Calculated properties

r2SCAN+rVV10 predicts that Rb2PdSnBr6 (Fm-3m, No. 225) has an average net Bader charge per Rb atom of 0.88 e, an average net Bader charge per Pd atom of 0.49 e, an average net Bader charge per Sn atom of 1.29 e and an average net Bader charge per Br atom of -0.59 e.

r²SCAN predicts that Pt3Sn2Sb (Cmcm, No. 63) has an average net Bader charge per Pt atom of -0.85 e, an average net Bader charge per Sn atom of 0.92 e and an average net Bader charge per Sb atom of 0.70 e.

r²SCAN gives BaMgPdAl (R3m, No. 160) an average net Bader charge per Ba atom of 1.12 e, an average net Bader charge per Mg atom of 1.19 e, an average net Bader charge per Pd atom of -2.68 e and an average net Bader charge per Al atom of 0.36 e.

r²SCAN predicts that LaYF6 (P42/m) has an average net Bader charge per La atom of 2.41 e, an average net Bader charge per Y atom of 2.42 e and an average net Bader charge per F atom of -0.80 e.

r²SCAN predicts that Cs2NaC6N9 (P63/m, No. 176) has an average net Bader charge per Cs atom of 0.91 e, an average net Bader charge per Na atom of 0.89 e, an average net Bader charge per C atom of 1.74 e and an average net Bader charge per N atom of -1.46 e.

r²SCAN gives CaN2 (C2/c) an average net Bader charge per Ca atom of 1.50 e and an average net Bader charge per N atom of -0.75 e.

r²SCAN predicts that ZnIn6Ga3 (P21/c, No. 14) has an average net Bader charge per Zn atom of -0.18 e, an average net Bader charge per In atom of 0.13 e and an average net Bader charge per Ga atom of -0.20 e.

r²SCAN predicts that cubic Laves phase ThIr2 has an average net Bader charge per Th atom of 1.71 e and an average net Bader charge per Ir atom of -0.85 e.

r²SCAN predicts that Nb6P2N (C2/m) has an average net Bader charge per Nb atom of 0.82 e, an average net Bader charge per P atom of -1.60 e and an average net Bader charge per N atom of -1.74 e.

r2SCAN+rVV10 predicts that CsAg3Ca4Br12 (Im-3, No. 204) has an average net Bader charge per Cs atom of 0.84 e, an average net Bader charge per Ag atom of 0.55 e, an average net Bader charge per Ca atom of 1.56 e and an average net Bader charge per Br atom of -0.73 e.

r²SCAN predicts that V4SiC3 (P63/mmc) has an average net Bader charge per V atom of 1.43 e, an average net Bader charge per Si atom of -0.76 e and an average net Bader charge per C atom of -1.65 e.

r²SCAN gives K2WO4 (C2/m) an average net Bader charge per K atom of 0.88 e, an average net Bader charge per W atom of 2.87 e and an average net Bader charge per O atom of -1.16 e.

r2SCAN+rVV10 predicts that Ba2HfS4 (Pnma) has an average net Bader charge per Ba atom of 1.53 e, an average net Bader charge per Hf atom of 2.05 e and an average net Bader charge per S atom of -1.28 e.

r²SCAN gives Rb2BaP2O7 (R32, No. 155) an average net Bader charge per Rb atom of 0.89 e, an average net Bader charge per Ba atom of 1.71 e, an average net Bader charge per P atom of 3.86 e and an average net Bader charge per O atom of -1.60 e.

r²SCAN predicts that AlZr6N4 (Cmcm, No. 63) has an average net Bader charge per Al atom of -1.49 e, an average net Bader charge per Zr atom of 1.54 e and an average net Bader charge per N atom of -1.94 e.

r2SCAN+U gives Ba3In2NpO9 (P-3m1, No. 164) an average net Bader charge per Ba atom of 1.60 e, an average net Bader charge per In atom of 1.97 e, an average net Bader charge per Np atom of 2.77 e and an average net Bader charge per O atom of -1.28 e.

r²SCAN predicts that Co8Cu (I4/mmm, No. 139) has an average net Bader charge per Co atom of 0.02 e and an average net Bader charge per Cu atom of -0.15 e.

r²SCAN predicts that LaY2Rh9 (R-3m) has an average net Bader charge per La atom of 1.56 e, an average net Bader charge per Y atom of 1.71 e and an average net Bader charge per Rh atom of -0.55 e.

r²SCAN gives Ag7SeF5 (Cmcm, No. 63) an average net Bader charge per Ag atom of 0.61 e, an average net Bader charge per Se atom of -0.53 e and an average net Bader charge per F atom of -0.75 e.

r2SCAN+rVV10 predicts that Pa2SI8 (C2/m, No. 12) has an average net Bader charge per Pa atom of 2.17 e, an average net Bader charge per S atom of -0.92 e and an average net Bader charge per I atom of -0.43 e.

r2SCAN+rVV10 predicts that Rb2TcI5Br (I4mm, No. 107) has an average net Bader charge per Rb atom of 0.86 e, an average net Bader charge per Tc atom of 1.10 e, an average net Bader charge per I atom of -0.45 e and an average net Bader charge per Br atom of -0.55 e.

r²SCAN predicts that VCoAs (Pnma, No. 62) has an average net Bader charge per V atom of 1.11 e, an average net Bader charge per Co atom of -0.20 e and an average net Bader charge per As atom of -0.92 e.

r²SCAN predicts that MgZr2Pt (P4mm, No. 99) has an average net Bader charge per Mg atom of 1.35 e, an average net Bader charge per Zr atom of 0.44 e and an average net Bader charge per Pt atom of -2.24 e.

r2SCAN+U+rVV10 predicts that Cs3CoO3 (Cmcm, No. 63) has an average net Bader charge per Cs atom of 0.82 e, an average net Bader charge per Co atom of 1.30 e and an average net Bader charge per O atom of -1.25 e.